According to r2SCAN, Na4Al3Si3O13 in C2 (remark: the magnetic order is undecided) has a magnetic moment per formula unit of 1.00 μB.
According to r2SCAN, BeTe in P42/mnm has a magnetic moment of 0.00 μB/formula unit.
According to r2SCAN+U+rVV10, Mn2Ge3O8 in R-3m has a net magnetic moment of 0.00 μB/formula unit.
At the r2SCAN level, Ba2AuGe3 in Fmmm shows a magnetic moment of 0.00 μB/formula unit.
According to PBEsol, Au2AgCoIn2 in C2 (remark: not the ground state) has a net magnetic moment of 0.77 μB per formula unit.
According to r2SCAN, V9In2Bi in P-3c1 has a total magnetic moment of 0.00 μB per formula unit.
At the r2SCAN level, MAB phase Mn2AlB2 in Cmmm shows a net magnetic moment of 0.00 μB per formula unit.
At the r2SCAN level, Sc5Pd3 in P4/mmm shows a net magnetic moment of 2.76 μB/formula unit.
At the PBEsol level, D022 VPt3 shows a net moment per formula unit of 0.47 μB.
According to PBEsol, Ti3Bi in R-3c has a magnetic moment of 0.00 μB per formula unit.
According to r2SCAN, Sr3CuZn3 in C2/m has a total magnetization per formula unit of 0.00 μ_B.
According to HISS, NaRuF6 in R-3 (remark: doubtful: it relaxed to a cell whose proportions differ from the given one's by over 8%; other calculations of this phase find no net moment) has a total spin moment of 3.00 μB/formula unit.
At the r2SCAN+rVV10 level, NbGa2Al in I-4m2 shows a magnetic moment of 0.00 μB per formula unit.
According to LAK, FeCoPtNi9 in P3m1 (remark: another spin order may be lower) has a net magnetic moment of 12.60 μB per formula unit.
According to r2SCAN, CrWO4 in I41md (remark: the magnetic order is undecided) has a total magnetization per formula unit of 4.00 μ_B.
According to r2SCAN, ZrNbTc in I4mm has a net magnetic moment of 0.00 μB/formula unit.